NbNi₂Si₄Ti [P4mm, tetragonal]
functional: PBEsol+DMFT
Sommerfeld coefficient γ: 20.928 mJ/(mol K²)